Within r2SCAN with HSE06 band edges, the C_O defect in SbP5O14 (Pnma, #62) (defect on 8d at 0.12, 0.5, 0.68, under the growth conditions where it forms most easily) is found to have a formation energy (charge +2, Fermi level at VBM) of -0.27 eV, a formation energy (charge +1, Fermi level at VBM) of 1.14 eV, a formation energy (charge -1, Fermi level at VBM) of 6.61 eV and a formation energy (charge -2, Fermi level at VBM) of 10.01 eV.

The N_O defect in C16H6O8Pb2 (C2/m, #12) (8j, frac. coords. 0.2 0.19 0.79, atomic μ fixed by the host's decomposition phases) was studied in r2SCAN+rVV10 with HSE06 band edges, where its formation energy (charge +1, Fermi level at VBM) equals 3.27 eV, its formation energy (charge 0, Fermi level at VBM) equals 2.73 eV and its formation energy (charge -1, Fermi level at VBM) equals 4.17 eV.

Within r2SCAN with HSE06 band edges, the Al_Mg defect in magnesium mercury cadmium sulfide (Mg2HgCdS4) (I-42m, #121) (growth conditions most conducive to defect formation) is found to have a formation energy (charge +1, Fermi level at VBM) of -1.55 eV, a formation energy (charge 0, Fermi level at VBM) of 0.99 eV and a formation energy (charge -1, Fermi level at VBM) of 4.15 eV.

Within r2SCAN+rVV10 with HSE06 band edges, the O_Cl defect in Mg(NH3)2Cl2 (magnesium chloride diammoniate) (C2/m, #12) (atomic chemical potentials pinned by the products of host decomposition) (remark: The perfect crystal gains by a distortion that a defect or a carrier set off in another calculation, so it is probably unstable at 0 K, and these numbers are for the undistorted form) is found to have a formation energy (charge +1, Fermi level at VBM) of 2.03 eV, a formation energy (charge 0, Fermi level at VBM) of 3.32 eV and a formation energy (charge -1, Fermi level at VBM) of 6.01 eV.

The V_Ca defect in CaAl2SiO6 (Cc, #9) (growth conditions most conducive to defect formation) was studied in r2SCAN with HSE06 band edges, where its formation energy (charge -1, Fermi level at VBM) equals 4.39 eV and its formation energy (charge -2, Fermi level at VBM) equals 7.05 eV.

The Pb_i defect in beta-lead monoxide (growth conditions most conducive to defect formation) was studied in r2SCAN+rVV10 with HSE06 band edges (remark: further charges may be stable), where its formation energy (charge +4, Fermi level at VBM) equals -1.41 eV, its formation energy (charge +3, Fermi level at VBM) equals -0.94 eV, its formation energy (charge +2, Fermi level at VBM) equals -0.33 eV, its formation energy (charge +1, Fermi level at VBM) equals 1.72 eV and its formation energy (charge 0, Fermi level at VBM) equals 3.85 eV.

The S_O defect in monoclinic scandium(III) oxide (Wyckoff 2a (0, 0, 0), at the chemical potential limit that most favors the defect) was studied in r2SCAN with HSE06 band edges (remark: further charges may be stable), where its formation energy (charge 0, Fermi level at VBM) equals 1.80 eV.

The Cl_O defect in magnesium beryllium oxide (MgBeO2) (Pna21, #33) (Wyckoff 4a (0.11, 0.15, 0.43), at the chemical potential limit that most favors the defect) was studied in r2SCAN with HSE06 band edges, where its formation energy (charge +1, Fermi level at VBM) equals -2.93 eV and its formation energy (charge 0, Fermi level at VBM) equals 3.50 eV.

Within r2SCAN with HSE06 band edges, the F_Se defect in RuAsSe (P21, #4) (Wyckoff 2a (0.35, 0.88, 0.88), at the chemical potential limit that most favors the defect) is found to have a formation energy (charge +1, Fermi level at VBM) of 0.80 eV, a formation energy (charge 0, Fermi level at VBM) of 1.68 eV, a formation energy (charge -1, Fermi level at VBM) of 2.63 eV, a formation energy (charge -2, Fermi level at VBM) of 4.52 eV and a formation energy (charge -3, Fermi level at VBM) of 6.44 eV.

Within r2SCAN with HSE06 band edges, interstitial H in PdSeO4 (C2/c) (in equilibrium with the phases into which the crystal would decompose) is found to have a formation energy (charge +1, Fermi level at VBM) of 0.16 eV and a formation energy (charge -1, Fermi level at VBM) of 2.81 eV.

The V_Si defect in SrSnSi3O9 (P-6c2, #188) (growth conditions most conducive to defect formation) was studied in r2SCAN with HSE06 band edges, where its formation energy (charge +2, Fermi level at VBM) equals 3.54 eV, its formation energy (charge +1, Fermi level at VBM) equals 4.82 eV, its formation energy (charge 0, Fermi level at VBM) equals 6.44 eV, its formation energy (charge -1, Fermi level at VBM) equals 9.11 eV, its formation energy (charge -2, Fermi level at VBM) equals 12.23 eV and its formation energy (charge -3, Fermi level at VBM) equals 16.58 eV.

Within r2SCAN with HSE06 band edges, the V_S defect in Ag2BeSiS4 (I-4, #82) (growth conditions most conducive to defect formation) (remark: further charges may be stable) is found to have a formation energy (charge +2, Fermi level at VBM) of 0.46 eV, a formation energy (charge +1, Fermi level at VBM) of 1.63 eV, a formation energy (charge 0, Fermi level at VBM) of 1.95 eV, a formation energy (charge -1, Fermi level at VBM) of 4.76 eV and a formation energy (charge -2, Fermi level at VBM) of 7.83 eV.

Cl on O's site in BaGe2O5 (Cmce) (site 8e at 0.25 0.25 0.25, in the growth that favours it most) was studied in r2SCAN with HSE06 band edges, where its formation energy (charge 0, Fermi level at VBM) equals 3.54 eV.

Within r2SCAN with HSE06 band edges, S on B's site in SrB2S4 (P21/c) (site 4e at 0.27 0.73 0.82, in the growth that favours it most) (remark: further charges may be stable) is found to have a formation energy (charge -3, Fermi level at VBM) of 8.58 eV.

Within r2SCAN+rVV10 with HSE06 band edges, the V_Tm defect in cesium thulium zinc selenide (CsTmZnSe3) (Cmcm, #63) (growth conditions most conducive to defect formation) (remark: further charges may be stable) is found to have a formation energy (charge +3, Fermi level at VBM) of 2.22 eV, a formation energy (charge +2, Fermi level at VBM) of 1.85 eV, a formation energy (charge +1, Fermi level at VBM) of 1.67 eV, a formation energy (charge 0, Fermi level at VBM) of 2.40 eV, a formation energy (charge -1, Fermi level at VBM) of 3.10 eV and a formation energy (charge -2, Fermi level at VBM) of 4.10 eV.

Within r2SCAN+rVV10 with HSE06 band edges, the H_i defect in AgInTeSe (Cc, #9) (growth conditions most conducive to defect formation) (remark: further charges may be stable) is found to have a formation energy (charge +1, Fermi level at VBM) of 0.98 eV and a formation energy (charge -1, Fermi level at VBM) of 2.78 eV.